{"compound": "Ca2LuRuO6", "space_group": "P4/mmm", "method": "SevenNet-l3i5 (machine-learned potential)", "volume of the unit cell [Å³]": 134.9, "number of atoms in the cell": 10}
{"compound": "alpha-trizinc diphosphide", "space_group": "P42/nmc", "method": "r²SCAN", "volume of the unit cell [Å³]": 730.4, "number of formula units Z": 8}
{"compound": "TaNbC2", "space_group": "P4/mmm", "method": "GGA-PBE", "volume of the unit cell [Å³]": 44.96, "number of atoms in the cell": 4}
{"compound": "ZnBeMgSe3", "space_group": "P3m1", "method": "HSE", "volume of the unit cell (Z = 1) [Å³]": 132.6, "volume per atom [Å³]": 22.09}
{"compound": "Nb2TaMg2O8", "space_group": "P-1", "method": "r²SCAN", "volume of the unit cell [Å³]": 292.0, "number of formula units Z": 2, "volume per atom [Å³]": 11.23}
{"compound": "InGaSb2", "space_group": "Ima2", "method": "GGA-PBEsol", "volume of the unit cell [Å³]": 1004, "number of formula units Z": 8, "volume per atom [Å³]": 31.37}
{"compound": "NbWSi", "space_group": "Pnma", "method": "HSE", "volume of the unit cell [Å³]": 184.7, "number of atoms in the cell": 12, "volume per atom [Å³]": 15.39}
{"compound": "MoNb2N3", "space_group": "I4/mmm", "method": "GGA-PBEsol", "volume of the unit cell (12 atoms) [Å³]": 123.7}
{"compound": "BeSb2", "space_group": "I41/amd", "method": "r²SCAN", "volume of the unit cell (Z = 4) [Å³]": 313.4}
{"compound": "K4Te2CO3", "space_group": "P-3m1", "method": "r²SCAN", "volume of the unit cell [Å³]": 541.0, "number of formula units Z": 2}
{"compound": "NbTa3C4", "space_group": "Fmm2", "method": "r²SCAN", "volume of the unit cell [Å³]": 368.7, "number of formula units Z": 4, "volume per atom [Å³]": 11.52}
{"compound": "Au2S", "space_group": "Pn-3m", "method": "GGA-PBEsol", "volume of the unit cell (Z = 2) [Å³]": 144.1, "volume per atom [Å³]": 24.02}
{"compound": "Ca5Si3", "space_group": "I4/mcm", "method": "GGA-PBEsol", "volume of the unit cell [Å³]": 834.6, "number of atoms in the cell": 32}
{"compound": "InAuSe2", "space_group": "R-3m", "method": "r²SCAN", "volume of the unit cell (hexagonal axes, 12 atoms) [Å³]": 331.3, "volume per atom [Å³]": 27.61}
{"compound": "Ag2Pd6Zr3Hf", "space_group": "I4mm", "method": "r²SCAN", "volume of the unit cell [Å³]": 419.2, "number of formula units Z": 2, "volume per atom [Å³]": 17.47}
{"compound": "GaAgPdPt", "space_group": "P4mm", "method": "HSE", "volume of the unit cell [Å³]": 61.53, "number of formula units Z": 1}
{"compound": "D03 Fe3Ga", "space_group": "Fm-3m", "method": "B3LYP", "volume of the unit cell [Å³]": 210.4, "number of formula units Z": 4}
{"compound": "TiTaN2", "space_group": "P-6", "method": "GGA-PBE", "volume of the unit cell (12 atoms) [Å³]": 132.4}
{"compound": "NiMnO2", "space_group": "P4/mmm", "method": "MACE-MPA-0 (machine-learned potential)", "volume of the unit cell (Z = 1) [Å³]": 42.40}
{"compound": "2H-tungsten(IV) selenide", "method": "optB88-vdW", "volume of the unit cell [Å³]": 127.1, "number of formula units Z": 2, "volume per atom [Å³]": 21.18}
{"compound": "SnGe8C", "space_group": "R3m", "method": "MACE-MPA-0 (machine-learned potential)", "volume of the unit cell (hexagonal axes) [Å³]": 669.8, "number of formula units Z": 3}
{"compound": "Ni2Fe4C", "space_group": "Fd-3m", "method": "GGA-PBE", "volume of the unit cell (112 atoms) [Å³]": 1180, "volume per atom [Å³]": 10.54}
{"compound": "Ta2Te", "space_group": "P4/nmm", "method": "GGA-PBEsol", "volume of the unit cell (6 atoms) [Å³]": 127.0}
{"compound": "ZnCs4P2", "space_group": "R-3m", "method": "r²SCANh", "volume of the unit cell (hexagonal axes) [Å³]": 906.4, "number of formula units Z": 3}
{"compound": "Nb2TaTe2", "space_group": "I4/mmm", "method": "r²SCAN+rVV10", "volume of the unit cell [Å³]": 224.4, "number of formula units Z": 2}
{"compound": "Cs3GeTe3", "space_group": "C2/c", "method": "r²SCAN", "volume of the unit cell (56 atoms) [Å³]": 2592}
{"compound": "Pt3Zr", "space_group": "I4/mmm", "method": "HSE", "volume of the unit cell (Z = 2) [Å³]": 130.0, "volume per atom [Å³]": 16.25}
{"compound": "MgNi6AsP3", "space_group": "Amm2", "method": "GGA-PBEsol", "volume of the unit cell (22 atoms) [Å³]": 264.3}
{"compound": "L21 MnFe2Si", "method": "vdW-DF3-opt2", "volume of the unit cell [Å³]": 171.2, "number of formula units Z": 4, "volume per atom [Å³]": 10.70}
{"compound": "Cu4TaMg", "space_group": "F-43m", "method": "r²SCAN", "volume of the unit cell (24 atoms) [Å³]": 325.7}
{"compound": "InZnAsSe", "space_group": "R3m", "method": "HSE06+D3", "volume of the unit cell (hexagonal axes, Z = 3) [Å³]": 299.5}
{"compound": "Al3PAs2", "space_group": "I-4m2", "method": "GGA-PBEsol", "volume of the unit cell (Z = 2) [Å³]": 265.4, "volume per atom [Å³]": 22.12}